1. Ag2ZnIn2S5 (Cm): r2SCAN meta-GGA pressure shift rate of the highest-frequency vibrational mode 6.4 cm-1/GPa, Grüneisen parameter γi of the highest-wavenumber mode 1.13, minimum of −∂ln ωi/∂ln V over modes with ωi ≥ 50 cm-1 -1.0, modulus of volume elasticity 62 GPa